r2SCAN with HSE06 band edges gives Cl on S's site in AgCu2PS4 (Pmn21) (site 4b at 0.22 0.66 0.63, in the growth that favours it most) a formation energy with Fermi level at valence band top (charge +1) of 0.40 eV, a formation energy with Fermi level at valence band top (charge 0) of 1.36 eV and a formation energy with Fermi level at valence band top (charge -1) of 2.47 eV.
r2SCAN with HSE06 band edges gives F substituting for S (F_S) in tetragonal Cu2GaBS4 (I-4) (in the growth that favours it most) (remark: further charges may be stable) a formation energy with Fermi level at valence band top (charge +1) of 0.93 eV, a formation energy with Fermi level at valence band top (charge 0) of 2.25 eV and a formation energy with Fermi level at valence band top (charge -1) of 3.54 eV.
r2SCAN with HSE06 band edges gives F on S's site in Cu4CdZnSn2S8 (P-42m) (site 4n at 0.26 0.26 0.14, in the growth that favours it most) a formation energy with Fermi level at valence band top (charge +1) of 0.46 eV and a formation energy with Fermi level at valence band top (charge -1) of 1.99 eV.
r2SCAN with HSE06 band edges gives a vacant P site (Va_P) in trigonal RbNaZn2P2 (P-3m1) (in the growth that favours it most) (remark: further charges may be stable) a formation energy with Fermi level at valence band top (charge -3) of 7.45 eV.